Formula	Space group	Functional	Bare plasma frequency ω_pl [eV]	Fermi velocity v_F (rms) [×10⁵ m/s]	Bulk resistivity × electron mean free path [×10⁻¹⁶ Ω m²]	Minimum plasma energy ħω_p [eV]	ħω_p (max) [eV]	ρλ product along the best axis [×10⁻¹⁶ Ω m²]
Ag2Ga8Al	C2/m	DFT (r2SCAN)	5.32	8.49	15.7	4.68	6.19	11.8